Simulation summary

Calculations on OsEr3 (space group Pnma, No. 62) with r2SCAN meta-GGA yield a lightness (L*) of 77, an a* value of 0.00, a b* value of 1 and a CIELAB chroma of 1.